SbCl5 (space group P63/mmc), P = 1.5 GPa | HSE06+BSE | binding energy of the lowest zero-momentum exciton: 1.288 eV
GaSF (space group Amm2) | HSE06+BSE | binding energy of the lowest zero-momentum exciton: 0.692 eV | first bright exciton energy E_X: 3.322 eV | n(589 nm) with excitonic effects: 2.185
Nb2ScLaO8 (space group I-4) | HSE06+BSE (remark: doubtful) | binding energy of the lowest zero-momentum exciton: 0.640 eV | first bright exciton energy E_X: 4.860 eV | n(589 nm) with excitonic effects: 2.272
LiYCl4 (space group C2/m), +2% uniaxial strain along [010], other dimensions held | HSE06+BSE | binding energy of the lowest zero-momentum exciton: 1.270 eV | first bright exciton energy E_X: 4.692 eV | n(589 nm) with excitonic effects: 1.872
CsHS (space group P21/m), same cell size and shape as CsHSe | HSE06+BSE | binding energy of the lowest zero-momentum exciton: 1.255 eV | first bright exciton energy E_X: 2.740 eV | n(589 nm) with excitonic effects: 1.895
Ag2PbC2O6 (space group P-3) | HSE06+BSE | binding energy of the lowest zero-momentum exciton: 0.818 eV | first bright exciton energy E_X: 3.588 eV | n(589 nm) with excitonic effects: 2.011
CH6BF4N3 (space group R3m), P = 1 GPa | HSE06+BSE | binding energy of the lowest zero-momentum exciton: 1.975 eV | first bright exciton energy E_X: 5.490 eV | n(589 nm) with excitonic effects: 1.566
HfO2 (space group P42/nmc), +4.5% shear deformation between [001] and [110] | HSE06+BSE | binding energy of the lowest zero-momentum exciton: 0.413 eV | n(589 nm) with excitonic effects: 2.245; vs measured: unstrained HfO2 (phase not stated): refractive index 2.122 (at 589 nm)
CaMgTe2Mo2O12 (space group P-4) | HSE06+BSE | binding energy of the lowest zero-momentum exciton: 0.758 eV | first bright exciton energy E_X: 3.496 eV | strong-absorption edge at α = 10 × 10⁴ cm⁻¹: 3.373 eV | 589 nm reflectivity: 15.82 % | refractive index at 589 nm: 2.321
InSbO3 (space group R3m), P = 1.5 GPa | HSE06+BSE | binding energy of the lowest zero-momentum exciton: 0.385 eV | first bright exciton energy E_X: 4.710 eV | n(589 nm) with excitonic effects: 2.197
C3H5NS2 (space group P-1), P = 6 GPa | HSE06+BSE | binding energy of the lowest zero-momentum exciton: 0.783 eV
SiS2-type BeI2 | HSE06+BSE | binding energy of the lowest zero-momentum exciton: 0.823 eV | n(589 nm) with excitonic effects: 2.173; vs measured: refractive index 1.954 (orthorhombic, at 589 nm, middle principal value)
beta-BeO, +1.2% equibiaxial strain in (100) | HSE06+BSE | binding energy of the lowest zero-momentum exciton: 0.706 eV | first bright exciton energy E_X: 8.233 eV | n(589 nm) with excitonic effects: 1.759; vs measured: unstrained BeO (hexagonal, P63mc): refractive index 1.72 (at 589 nm); unstrained BeO (wurtzite, P63mc): exciton binding energy 175 meV
C2H8ClNOGe (space group P-1) | HSE06+BSE | binding energy of the lowest zero-momentum exciton: 1.415 eV | first bright exciton energy E_X: 4.021 eV | n(589 nm) with excitonic effects: 1.709
wakefieldite (VYO4) | HSE06+BSE | binding energy of the lowest zero-momentum exciton: 1.065 eV | first bright exciton energy E_X: 4.043 eV | n(589 nm) with excitonic effects: 2.105; vs measured: refractive index 2.1 (tetragonal, single crystal, average index)
Zn2TiSnO6 (space group R3), on the lattice of Zn2TiGeO6 | HSE06+BSE | binding energy of the lowest zero-momentum exciton: 0.841 eV | first bright exciton energy E_X: 4.302 eV | n(589 nm) with excitonic effects: 2.165